CaNi2SiP (P4/nmm) was studied in r²SCAN, where its density equals 5.02 g/cm³, its energy above competing phases equals 12 meV/atom, its cohesive energy equals 4.71 eV/atom and its states at Fermi level equals 0.53 per eV per atom.